Simulation summary

Q: What does PBEsol give for Ca1 O2 Zn1 (space group R3m)?
A: The volume of the conventional unit cell (hexagonal axes) is 172.5 Å³, the number of formula units Z is 3 and the volume per atom is 14.38 Å³.

Q: What does MACE-MPA-0 (machine-learned potential) give for C1 Co2 Sc1 Si1 (space group Fmm2)?
A: The cell volume (Z = 4) is 225.4 Å³.

Task: estimate the PET-OMAD-S (machine-learned potential) result for L12 Pd3Sn (space group Pm-3m).
Answer: volume of the conventional unit cell (4 atoms) 62.67 Å³

Task: estimate the r2SCAN result for cubic TlBr (space group Pm-3m).
Answer: cell volume 63.80 Å³, number of formula units Z 1 and volume per atom 31.90 Å³

Task: estimate the r2SCAN result for ordered NiAl0.75In1.25 (space group P-43m).
Answer: unit-cell volume (12 atoms) 213.9 Å³

Q: What does rVV10 give for ordered BiSeI0.5Br0.5 (space group Pm)?
A: The cell volume V (6 atoms) is 205.9 Å³.

Q: What does MACE-MPA-0 (machine-learned potential) give for Ba2 O6 Ru1 Zr1 (space group P4/mmm)?
A: The unit cell volume (Z = 1) is 144.9 Å³ and the volume per atom is 14.49 Å³.

Task: estimate the PBEsol result for Au1 Ni1 Se2 (space group Amm2).
Answer: cell volume V 496.4 Å³ and number of formula units Z 6

Q: What does r2SCAN50 give for In1 Se1 (space group Pnnm)?
A: The cell volume (Z = 4) is 219.5 Å³.

Task: estimate the HISS result for Al3 In1 Sb4 (space group Pmm2).
Answer: conventional cell volume 242.0 Å³, number of formula units Z 1 and volume per atom 30.25 Å³

Q: What does rVV10 give for SnO (space group Pmn21)?
A: The unit cell volume is 78.85 Å³ and the number of atoms in the cell is 4.

Q: What does PET-MAD-S 1.6 (machine-learned potential) give for Ba1 Pt1 Sb1 (space group P-6m2)?
A: The volume of the unit cell (3 atoms) is 89.28 Å³.

Task: estimate the r2SCAN+U result for Co1 La2 O6 Sr1 (space group Cmmm).
Answer: unit-cell volume (40 atoms) 626.0 Å³

Task: estimate the LDA result for Cr1 W3 (space group Fm-3m).
Answer: cell volume (Z = 4) 229.7 Å³

Q: What does r2SCAN give for Cu13 Pd3 (space group P4/mmm)?
A: The cell volume V (Z = 1) is 194.4 Å³.

Task: estimate the r2SCAN result for Ag1 Np1 O4 (space group P21/c).
Answer: unit cell volume 331.4 Å³ and number of formula units Z 4